At the DFT (r2SCAN) level, Pr3Sn5 [Cmcm, no. 63] shows a states at the Fermi level per eV per atom of its element (Pr 5d) of 0.74, a states at the Fermi level per eV per atom of its element (Sn 5s) of 0.099 and a states at the Fermi level per eV per atom of its element (Sn 5p) of 0.42.